Computed values

GGA-PBEsol gives cubic PtV3N (Pm-3m, #221) a lowest Γ-point phonon frequency excluding acoustic modes (imaginary reported as negative) of 152.3 cm⁻¹, an orientation-averaged linear thermal expansion coefficient αL(300 K) of 6.852 ×10⁻⁶ K⁻¹, an average Grüneisen parameter at 300 K of 1.884, a Cp at 300 K of 106.80 J/(mol K) and an absolute entropy at 298.15 K of 127.25 J/(mol K).